DFT results

formula & symmetry & theory & result \\
\hline
ordered Cd$_{0.8}$Zn$_{0.2}$Te & R3m & DFT (r2SCAN) & unit cell volume (hexagonal axes, 30 atoms) 1017 Å³ \\
Y8Si5C & I-4 & rMS-RPBEl & conventional cell volume (28 atoms) 661.2 Å³ \\
FeTi$_4$ & I4/m & PET-OMat-S (machine-learned potential) & cell volume 154.6 Å³; number of formula units Z 2 \\
ghiaraite (CaCl$_2$·4H$_2$O) & - & r2SCAN+rVV10 & conventional cell volume 310.2 Å³; number of formula units Z 2 \\
magnesium gallium sulfide & I$\bar{4}$ & DFT (r2SCAN) & volume of the conventional unit cell (14 atoms) 311.2 Å³ \\
AuSi & Immm & AM05 & unit cell volume 138.0 Å³; number of formula units Z 4 \\
Te$_{24}$Ti$_{13}$ & P$\bar{1}$ & r2SCAN+rVV10 & unit cell volume 987.2 Å³; number of formula units Z 1 \\
BaF$_6$V & R$\bar{3}$m & DFT (r2SCAN) & unit cell volume (hexagonal axes, Z = 3) 337.2 Å³ \\
AgCoTa$_2$ & Pmm2 & SevenNet-l3i5 (machine-learned potential) & conventional cell volume 64.36 Å³; number of formula units Z 1 \\
TiAl2 & Pmmn & HISS & unit cell volume 97.92 Å³; number of atoms in the cell 6 \\
As$_3$Sc$_4$Se & Pm$\bar{3}$m & DFT (r2SCAN) & unit cell volume 163.4 Å³; number of atoms in the cell 8 \\
NiAs-type titanium(II) telluride & - & PET-OMAD-S (machine-learned potential) & cell volume V (4 atoms) 81.91 Å³; volume per atom 20.48 Å³ \\